DFT results

Y2AlSi2 (Immm) was studied in r²SCAN, where its g(EF) equals 0.46 per eV per atom.

Within r²SCAN, BaPd2Ga3 (Cmcm) is found to have a g(EF) of 0.43 per eV per atom.

Within r²SCAN, CaRu6P4 (P-6m2) is found to have a g(EF) of 0.40 per eV per atom.

La4COS2 (P2/m) was studied in r²SCAN, where its g(EF) equals 0.39 per eV per atom.

YbAgGa2 (Pnma) was studied in r²SCAN, where its g(EF) equals 0.64 per eV per atom.

Within r²SCAN, ScNi2In (P63/mmc) is found to have a g(EF) of 0.77 per eV per atom.

Within r²SCAN, Y2Au4Zn3 (Cmce) is found to have a g(EF) of 0.46 per eV per atom.

Within r²SCAN, RhPd4Pt3 (Pmm2) is found to have a g(EF) of 1.29 per eV per atom.